Simulation summary

Q: What does MACE-MPA-0 (machine-learned potential) give for tetragonal SrZn3Ga [I4mm]?
A: The arithmetic mean of the Voigt and Reuss shear moduli is 22.56 GPa, the aggregate Young's modulus Y (VRH) is 58.34 GPa, the elastic modulus C11 is 82.45 GPa, the elastic modulus C12 is 18.32 GPa, the elastic modulus C13 is 39.48 GPa and the elastic modulus C33 is 62.97 GPa.

Task: estimate the PBEsol result for Cd2Pb2PAs3 [C2].
Answer: arithmetic mean of the Voigt and Reuss shear moduli 20.03 GPa, aggregate Young's modulus Y (VRH) 53.11 GPa, highest zone-center phonon frequency of the computed cell 279.4 1/cm, Poisson's ratio (Hill) 0.326, aggregate compressional wave velocity V_P 3.463 km s⁻¹ and shear sound speed (polycrystalline) 1.760 km s⁻¹

Q: What does MACE-MPA-0 (machine-learned potential) give for orthorhombic Ti3Ni4Ge4 [Immm]?
A: The arithmetic mean of the Voigt and Reuss shear moduli is 73.45 GPa, the aggregate Young's modulus Y (VRH) is 190.5 GPa, the highest zone-center phonon frequency of the computed cell is 295.5 1/cm, the Poisson's ratio (Hill) is 0.297, the aggregate compressional wave velocity V_P is 5.928 km s⁻¹ and the shear sound speed (polycrystalline) is 3.187 km s⁻¹.

Q: What does PET-OMat-S (machine-learned potential) give for tetragonal TiIr2Ga [I4/mmm]?
A: The arithmetic mean of the Voigt and Reuss shear moduli is 87.14 GPa, the aggregate Young's modulus Y (VRH) is 231.6 GPa, the elastic modulus C11 is 307.7 GPa, the elastic modulus C12 is 185.7 GPa, the elastic modulus C13 is 188.9 GPa and the elastic modulus C33 is 289.6 GPa.

Q: What does MACE-MPA-0 (machine-learned potential) give for tetragonal MnVRh2 [P4/mmm] (1 + 1 superlattice) (remark: not the ground state)?
A: The arithmetic mean of the Voigt and Reuss shear moduli is 61.54 GPa, the aggregate Young's modulus Y (VRH) is 163.7 GPa, the elastic modulus C11 is 259.6 GPa, the elastic modulus C12 is 49.99 GPa, the elastic modulus C13 is 158.1 GPa and the elastic modulus C33 is 239.2 GPa.

Task: estimate the PBEsol result for trigonal BaOsCoO6 [P312].
Answer: arithmetic mean of the Voigt and Reuss shear moduli 39.47 GPa, aggregate Young's modulus Y (VRH) 104.8 GPa, elastic modulus C11 213.6 GPa, elastic modulus C12 115.1 GPa, elastic modulus C13 57.38 GPa and elastic modulus C33 109.6 GPa

Task: estimate the PBEsol result for rhombohedral Sr4Te3 [R-3m].
Answer: arithmetic mean of the Voigt and Reuss shear moduli 14.45 GPa, aggregate Young's modulus Y (VRH) 36.86 GPa, elastic modulus C11 45.49 GPa, elastic modulus C12 17.83 GPa, elastic modulus C13 17.69 GPa and elastic modulus C33 48.49 GPa

Task: estimate the PET-OMat-S (machine-learned potential) result for Co5Al6 [Immm].
Answer: arithmetic mean of the Voigt and Reuss shear moduli 97.54 GPa, aggregate Young's modulus Y (VRH) 242.2 GPa, Poisson's ratio (Hill) 0.242, aggregate compressional wave velocity V_P 7.192 km s⁻¹, shear sound speed (polycrystalline) 4.198 km s⁻¹ and Debye temperature from elastic constants 598.0 K